| formula | symmetry | case | method | result |
|---|---|---|---|---|
| TiV5 | P-1, no. 2 | - | PBEsol+DMFT at 600 K with a fixed double counting, paramagnetic | paramagnet's gap by DMFT 0.0 eV; mass enhancement by DMFT 1.25; electronic heat capacity coefficient γ by DMFT, per formula unit 24.2 mJ/(mol K²); largest instantaneous local moment along one axis by DMFT 1.91 μB; paramagnet's largest lasting local moment along one axis by DMFT 0.27 μB |
| LiCa6Ni5N6 | P2/m, no. 10 | double counting: fixed, bands: r2scan, kelvin: 600 | r²SCAN+DMFT at 600 K with a fixed double counting, paramagnetic | paramagnet's gap by DMFT 0.0 eV; paramagnet's largest lasting local moment along one axis by DMFT 0.61 μB; largest instantaneous local moment along one axis by DMFT 1.08 μB |
| Co2Ga3 | P4 | double counting: fixed, bands: pbesol, kelvin: 600 | PBEsol+DMFT at 600 K with a fixed double counting, paramagnetic | paramagnet's gap by DMFT 0.0 eV; mass enhancement by DMFT 1.75; electronic heat capacity coefficient γ by DMFT, per formula unit 15.6 mJ/(mol K²); paramagnet's largest lasting local moment along one axis by DMFT 0.99 μB; largest instantaneous local moment along one axis by DMFT 1.64 μB |
| Ca2La4Ni3N6 | Immm, no. 71 | double counting: fixed, bands: pbesol, kelvin: 600 | PBEsol+DMFT at 600 K with a fixed double counting, paramagnetic | paramagnet's gap by DMFT 0.0 eV; mass enhancement by DMFT 2.47; electronic heat capacity coefficient γ by DMFT, per formula unit 56.4 mJ/(mol K²); paramagnet's largest lasting local moment along one axis by DMFT 0.57 μB; largest instantaneous local moment along one axis by DMFT 1.10 μB |
| YCo2In | Pmma, no. 51 | - | r²SCAN+DMFT at 600 K with a fixed double counting, paramagnetic | paramagnet's gap by DMFT 0.0 eV; instantaneous local moment by DMFT 1.537 μB; lasting local moment by DMFT 0.64 μB |
| NaSc2Ti2VN6 | P-3m1 | double counting: fixed, bands: r2scan, kelvin: 600 | r²SCAN+DMFT at 600 K with a fixed double counting, paramagnetic | paramagnet's gap by DMFT 0.0 eV; paramagnet's largest lasting local moment along one axis by DMFT 0.41 μB; largest instantaneous local moment along one axis by DMFT 1.79 μB |
| Ti2Fe4GeSb | P4/mmm, no. 123 | double counting: fixed, bands: pbesol, kelvin: 600 | PBEsol+DMFT at 600 K with a fixed double counting, paramagnetic | paramagnet's gap by DMFT 0.0 eV; mass enhancement by DMFT 2.00; electronic heat capacity coefficient γ by DMFT, per formula unit 39.0 mJ/(mol K²); paramagnet's largest lasting local moment along one axis by DMFT 0.50 μB; largest instantaneous local moment along one axis by DMFT 1.74 μB |
| Co2RhGa2 | I4/mmm | double counting: fixed, bands: r2scan, kelvin: 600 | r²SCAN+DMFT at 600 K with a fixed double counting, paramagnetic | paramagnet's gap by DMFT 0.0 eV; paramagnet's largest lasting local moment along one axis by DMFT 0.76 μB; largest instantaneous local moment along one axis by DMFT 1.54 μB |